Calculated properties

Ni3Si (space group Pm-3m), -2.4% uniaxial strain along [110] / r²SCAN (remark: doubtful) / λ: 0.125 / mean free path of electrons at 300 K: 9.556 nm
B1 LaTe / r²SCAN / λ: 0.497 / mean free path of electrons at 300 K: 4.873 nm
purple plague (AuAl$_{2}$) / GGA-PBEsol / λ: 0.329 / mean free path of electrons at 300 K: 18.79 nm
Mg$_{2}$Zn (space group Fm$\bar{3}$m) / r²SCAN / λ: 0.309 / mean free path of electrons at 300 K: 18.01 nm